Calculated properties

PET-OMat-S (machine-learned potential) gives YRu<sub>4</sub>Si<sub>6</sub> in I-42m, #121 a volume of 16.3 Å^3/atom.
r²SCAN+rVV10 gives NbW<sub>3</sub>Te<sub>6</sub>Se<sub>2</sub> in Pmm2, #25 a DOS(E<sub>F</sub>) (with SOC) of 0.28 per eV per atom.